First-principles data

## C34H20CaO8 [P-1, #2]
r2SCAN+rVV10 results
energy separation between the two highest valence bands: 0.39 eV

## Na2LiZr3Rh3Sn3 [Imm2, #44]
PBEsol results
relative permittivity εr (electronic contribution, averaged over directions): 18.35
isotropically averaged refractive index n(λ → ∞): 4.284